When ZrTiSe₂H₂Br₂ in R3m (biaxially strained by -2.25% in the (0001) plane) is calculated with PBEsol+DMFT, the largest screened d-shell local moment in the paramagnetic phase is 0.028 μ_B and the largest instantaneous d-shell magnetic moment is 1.515 μ_B. When Ca₄Au₃Si in Pmm2 is calculated with DFT-r2SCAN, the compression modulus is 51 GPa. When Cd₂Zn₃S₄Se in Imm2 is calculated with DFT-PBEsol, the minimum optical phonon frequency ω_min at the Γ point (imaginary modes negative) is 42.36 cm⁻¹. When Hf₃ZrIn₂C₂ in P3m1 is calculated with DFT-r2SCAN (remark: metallic, and in good metals electrons carry most of the heat), the carrier thermal conductivity at room temperature according to the Wiedemann–Franz law is 55 W/(m K), the Pugh's ductility index (B/G) is 1.38, the longitudinal sound velocity is 5.10 km s⁻¹, the transverse sound velocity is 3.10 km s⁻¹, the average sound velocity is 3.42 km s⁻¹, the Debye characteristic temperature is 390 K and the minimum phonon thermal conductivity is 0.92 W/(m K). When BaScPt₂Al in I4̄m2 is calculated with DFT-r2SCAN, the mean atoms-in-molecules (AIM) charge on Ba is 1.23 e, the mean atoms-in-molecules (AIM) charge on Sc is 1.57 e, the mean atoms-in-molecules (AIM) charge on Pt is -2.16 e and the mean atoms-in-molecules (AIM) charge on Al is 1.52 e. We ran DFT-r2SCAN on Ca₃Mg₃In₂ in P6̄2m and found that its unscreened free-carrier plasma energy ħω_p is 4.37 eV, its lowest bare plasma energy over all polarisations is 3.40 eV, its ħω of the lowest plasmon is 10.80 eV, its plasmonic FOM (−Re ε/Im ε) at 633 nm is 1.5, its solar absorptance at zero transmittance is 29 % and its T_lum (film thickness 10 nm) is 44 %. We ran r2SCAN+rVV10 on SrBi₂Se₄ in Cmcm and found that its shortest Bi–Se distance is 2.82 angstrom and its shortest Sr–Se distance is 3.02 angstrom. When B8 beryllium telluride is calculated with DFT-r2SCAN, the heat of formation is 0.1 eV atom⁻¹. We ran DFT-r2SCAN on ZrPd₆Zn in P4/mmm and found that its mean atoms-in-molecules (AIM) charge on Zr is 1.83 e, its mean atoms-in-molecules (AIM) charge on Pd is -0.39 e and its mean atoms-in-molecules (AIM) charge on Zn is 0.54 e. We ran DFT-r2SCAN on Ba3Ag4Zn2 in C2/m and found that its ρλ along the worst axis is 23.1 ×10⁻¹⁶ Ω m². When Ta₄P₅ in I4/m is calculated with SOGGA (remark: doubtful: it includes the strain energy of another functional's geometry), the heat of formation is -0.6 eV atom⁻¹. We ran r2SCAN+U on Ca₂CrZrO₆ in P2₁/c and found that its elastic tensor component C11 is 288 GPa, its elastic tensor component C12 is 138 GPa, its elastic tensor component C13 is 102 GPa, its elastic tensor component C22 is 308 GPa, its elastic tensor component C23 is 97.3 GPa and its elastic tensor component C33 is 341 GPa. We ran HSE06 + spin-orbit coupling on electron carriers in AgTiF₅ in Immm and found that its peak τ-scaled power factor σS²/τ at room temperature is 13 ×10¹⁰ W/(m K² s), its peak τ-scaled power factor σS²/τ at 600 K is 25 ×10¹⁰ W/(m K² s) and its peak τ-scaled power factor σS²/τ at 900 K is 34 ×10¹⁰ W/(m K² s). When TbVO3 in Pnma is calculated with r2SCAN+U, the mean onsite force constant of the terbium atoms is 224 N/m, the mean onsite force constant of the vanadium atoms is 333 N/m and the mean onsite force constant of the oxygen atoms is 197 N/m. We ran DFT-r2SCAN on Y₅Sn₄ in Cmce and found that its Drude plasma frequency calculated with r2SCAN is 2.38 eV, its ρ(300 K) for 8 nm × 8 nm wire from r2SCAN is 65.1 μΩ cm, its ρph(77 K) from Ziman's formula with r2SCAN is 11.12 μΩ cm, its τ_Drude (300 K, r2SCAN) is 14.3 fs, its r2SCAN phonon-limited TCR at room temperature is 0.351 % per K and its ratio of the resistivity along the least conductive direction to that along the most conductive is 4.30. We ran DFT-HSE06 on C substituting for N (site 3 of 4) in Ga3N2P in Cm (1 in 12) and found that its calculated maximum gap around the Fermi energy is 0.732 eV and its calculated ε(lowest unoccupied) − ε(highest occupied) is 0.000 eV. We ran DFT-r2SCAN on Ca2AsF in Pmmn and found that its minimum optical phonon frequency ω_min at the Γ point (imaginary modes negative) is 82.56 cm⁻¹, its average κL at room temperature is 5.145 W/(m K) and its mean κ_lat of the monoisotopic crystal at room temperature is 5.185 W/(m K). We ran DFT-r2SCAN on Y₂MnC₂ in C2/m (remark: metallic, and in good metals electrons carry most of the heat) and found that its Pugh's ductility index (B/G) is 1.50, its longitudinal sound velocity is 6.07 km s⁻¹, its transverse sound velocity is 3.61 km s⁻¹, its average sound velocity is 4.00 km s⁻¹, its Debye characteristic temperature is 469 K and its minimum phonon thermal conductivity is 1.1 W/(m K). We ran r2SCAN+rVV10 with HSE06 band edges on Ni on Mg's site in BaMg2Sb2 in P-3m1 (in the growth that favours it most) and found that its formation energy at the VBM for charge state +2 is 1.75 eV, its formation energy at the VBM for charge state +1 is 1.39 eV, its formation energy at the VBM for charge state 0 is 1.44 eV, its formation energy at the VBM for charge state -1 is 2.26 eV and its formation energy at the VBM for charge state -2 is 3.85 eV. We ran DFT-r2SCAN on Sc₃PdGa₃Si₂ in P6̄2m and found that its Pd NQCC (absolute value) is 12.1 MHz, its highest NQR transition frequency for Pd is 3.64 MHz, its gallium electric field gradient (Vzz) is -5.16 ×10²¹ V/m², its ηQ(Ga) is 0.11, its Ga NQCC (absolute value) is 21.4 MHz and its highest NQR transition frequency for Ga is 10.7 MHz. When TaNi₇ in C2/m is calculated with PBEsol+SOC, the net magnetic moment μ is 0.1 μB per atom. We ran r2SCAN+rVV10 on C₁₂H₁₄N₄ in P1̄ and found that its elastic tensor component C24 is -1.7 GPa, its elastic tensor component C25 is -1.3 GPa, its elastic tensor component C26 is 0.9 GPa, its elastic tensor component C34 is 2.6 GPa, its elastic tensor component C35 is 22.4 GPa and its elastic tensor component C36 is 4.7 GPa. When an O dopant on a N site (ON) in Ca₅Si₂N₆ in C2/m (8j site at (0.24, 0.15, 0.86), most favorable growth conditions for the defect) is calculated with r2SCAN with HSE06 band edges, the E_form (EF at midgap) is 0.60 eV. When CdBeTe₂ in I4̄2d is calculated with HSE06+D3, the calculated Eg (direct) is 2.67 eV, the calculated Eg (with SOC) is 2.35 eV, the mass density is 5.89 g/cm3 and the E_hull (compound itself excluded from the hull) is 18 meV atom⁻¹. We ran DFT-r2SCAN on Bi₂O₃ (bismuth sesquioxide) in P4₂ and found that its heat of formation is -1.2 eV atom⁻¹. In the lab, Bi2O3 (P21/c) shows a formation enthalpy of -573.9 kJ/mol, or -1.19 eV/atom. We ran DFT-r2SCAN on Li3N-type trisodium nitride and found that its nitrogen electric field gradient (Vzz) is 1.31 ×10²¹ V/m², its ηQ(N) is 0.00, its N NQCC (absolute value) is 0.647 MHz and its highest NQR transition frequency for N is 0.485 MHz. We ran DFT-PBEsol on Sr₄ZnIn in P4/mmm (ε_[001] = +1.2%, uniaxial) and found that its minimum optical phonon frequency ω_min at the Γ point (imaginary modes negative) is 34.11 cm⁻¹. When In(101) on Li2SiO3(100) (lithium metasilicate structure) is calculated with r2SCAN+rVV10 with HSE06 band edges, the electron injection barrier is 3.04 eV. When K₂Ru(SO₄)₂·6H₂O in P2₁/c is calculated with DFT-r2SCAN, the electron effective mass is 1.50 m_e. We ran r2SCAN+rVV10 on BaSr₂As₂ in P3̄m1 and found that its heat of formation is -1.4 eV atom⁻¹. We ran DFT-r2SCAN on Ta₄GaGe in P4/mcc and found that its imaginary part of the interband dielectric function at 0.5 eV is 45, its imaginary part of the interband dielectric function at 0.75 eV is 33, its imaginary part of the interband dielectric function at 1 eV is 24, its imaginary part of the interband dielectric function at 1.25 eV is 23, its imaginary part of the interband dielectric function at 1.5 eV is 23 and its imaginary part of the interband dielectric function at 2 eV is 22. We ran DFT-HSE06 on Y₄AsBiSb₂ in Cmmm (remark: without LO-TO splitting) and found that its highest phonon wavenumber at q = 0 (without LO–TO splitting) is 193 cm⁻¹.